{"formula": "half-Heusler YPdSb", "case": "N replacing Sb", "xc": "r2SCAN with HSE06 band edges", "(0/-1) level relative to the valence band maximum [eV]": 0.11, "(0/-1) level's depth below the conduction band minimum [eV]": 0.33}
{"formula": "hexagonal TiP", "sg": "P6₃/mmc", "case": "neutral vacancy on the Ti sublattice, Ti-rich chemical potentials", "xc": "r2SCAN meta-GGA", "unrelaxed defect formation energy [eV]": 3.73, "change in net magnetisation [μB]": 0.0}
{"formula": "monoclinic V₂O₃", "xc": "r2SCAN+U shifted to the HSE06 gap", "refractive index n_b at 589 nm": 2.42, "refractive index at 589 nm at 19° to the c axis": 2.77, "refractive index at 589 nm for light polarized at 52° to a": 3.21}
{"formula": "amorphous TiO2", "case": "Ag on Ti's site, mean over sites", "xc": "HSE06 hybrid DFT", "remark": "this method failed its lab check; a learned potential made the glass", "(0/-2) level relative to the valence band maximum [eV]": 1.82, "(0/-2) level's depth below the conduction band minimum [eV]": 2.42, "(-1/-3) level relative to the valence band maximum [eV]": 1.94, "(-1/-3) level's depth below the conduction band minimum [eV]": 2.30}
{"formula": "orthorhombic Sr₄AgCu₃", "sg": "Pmm2", "case": "under uniaxial strain of +0.5% in the [100] direction", "xc": "r2SCAN meta-GGA", "mean atomic volume [Å3/atom]": 29.2}
{"formula": "cubic Sr(AsF₆)₂", "sg": "Pm-3m", "xc": "r2SCAN + SOC", "magnitude of the valence-band spin splitting [meV]": 0.00, "valence-band spin-splitting coefficient α [eV Å]": 0.00, "magnitude of the conduction-band spin splitting [meV]": 0.00, "spin-splitting coefficient α_CB [eV Å]": 0.00}
{"formula": "hexagonal ordered ZrSb₀.₅P₀.₅", "sg": "P6₃/mmc", "xc": "r2SCAN meta-GGA", "electrical resistivity along the a axis at room temperature [μΩ cm]": 29, "resistivity ρ_c at room temperature [μΩ cm]": 32}
{"formula": "tetragonal BaPt₄Sn₄", "sg": "P4₂/n", "xc": "r2SCAN meta-GGA", "avg. Bader charge (Ba) [e]": 1.43, "avg. Bader charge (Pt) [e]": -1.13, "avg. Bader charge (Sn) [e]": 0.77}
{"formula": "tetragonal Y₂ZnGa", "sg": "P4/mmm", "xc": "r2SCAN meta-GGA", "Ga 4p orbital occupancy per atom": 2.5, "barycentre of the filled part of the Ga 4p band referenced to the Fermi energy [eV]": -1.89}
{"formula": "anti-bixbyite Mg₃P₂", "case": "(211) slab, terminated by a half layer of Mg₂P₂ over MgP, from the bulk band edges", "xc": "r2SCAN meta-GGA", "surface EA [eV]": 3.66}
{"formula": "tetragonal Mg₃HfIr₄", "sg": "P4/mmm", "xc": "r2SCAN meta-GGA", "N(E_F) with SOC [per eV per atom]": 0.33, "cohesive energy including spin-orbit coupling [eV/atom]": 5.22}
{"formula": "monoclinic Hg₂PaF₇", "sg": "Cc", "xc": "r2SCAN+rVV10", "mean Bader basin volume V_Bader of Hg [Å³]": 23.3, "mean Bader basin volume V_Bader of Pa [Å³]": 13.9, "mean Bader basin volume V_Bader of F [Å³]": 13.5}